Q: What does r2SCAN give for Rb₂NaEuF₆ in I4/m, #87?
A: The site moments (Eu) is 5.86 μB.

Task: estimate the r²SCAN+U result for K3Na3CoF8 in R-3m.
Answer: site moments (Co) 2.65 μB